Calculated properties

BLYP run on Hf3VN4 (Pmmm, no. 47) (remark: doubtful) finished: atomic volume = 11.5 Å^3/atom
GGA-PBEsol run on MgTa5O12 (C2, no. 5) finished: atomic volume = 13.1 Å^3/atom
r²SCAN run on Li2MgPuS4 (P2/m, no. 10) finished: atomic volume = 19.2 Å^3/atom
r2SCAN+rVV10 run on Cs2CoFeS4 (Fddd, no. 70) finished: atomic volume = 28.3 Å^3/atom
HSE run on Mg3Be2Se4Te (Imm2) finished: atomic volume = 23.3 Å^3/atom
r²SCAN run on LaZr3N5 (C2/m, no. 12) finished: atomic volume = 13.6 Å^3/atom
r2SCAN+rVV10 run on trichlorosulfonium tetrachloroaluminate (Pc, no. 7) finished: atomic volume = 27.2 Å^3/atom
r²SCAN run on HfAu4Zn2 (R-3m) finished: atomic volume = 17.7 Å^3/atom
r2SCAN+U run on CeCr3(BO3)4 (R32, no. 155) finished: atomic volume = 9.9 Å^3/atom
r2SCAN+rVV10 run on C12H13N3 (P-1) finished: atomic volume = 8.9 Å^3/atom
r²SCAN run on Ca2ScPt7As3 (I-4m2) finished: atomic volume = 18.3 Å^3/atom
r²SCAN run on TiNH (F-43m, no. 216) finished: atomic volume = 8.4 Å^3/atom
r²SCAN run on TiMo3 (R-3m, no. 166), (11-20)-plane biaxial strain: +3% finished: atomic volume = 16.1 Å^3/atom
r²SCAN run on La5YCu6 (Immm, no. 71) finished: atomic volume = 23.6 Å^3/atom
r2SCAN+rVV10 run on SrBi2Se4 (Cmcm) finished: atomic volume = 29.3 Å^3/atom
r²SCAN run on LiLa5Si4ON10 (P1) finished: atomic volume = 13.7 Å^3/atom
GGA-PBEsol run on Re3Si (Pm-3n, no. 223) finished: atomic volume = 14.1 Å^3/atom
r²SCAN run on Na2Ga2SeS2 (C2/m, no. 12) finished: atomic volume = 22.3 Å^3/atom
r2SCAN+U run on Na2MgCo3O8 (C2/m, no. 12) finished: atomic volume = 11.0 Å^3/atom
r²SCAN run on Co2AgAl (Fmmm, no. 69) finished: atomic volume = 13.4 Å^3/atom
r2SCAN+rVV10 run on ordered Hf0.5Zr0.5SnO3 (R-3m, no. 166) finished: atomic volume = 13.8 Å^3/atom
GGA-PBEsol run on ordered Hf1.5Zr0.5CS (P3m1, no. 156) finished: atomic volume = 14.6 Å^3/atom
r²SCAN run on SrCuMn2Se4 (Cmcm) finished: atomic volume = 21.8 Å^3/atom
AM05 run on NaRhS2 (P-3m1) finished: atomic volume = 17.7 Å^3/atom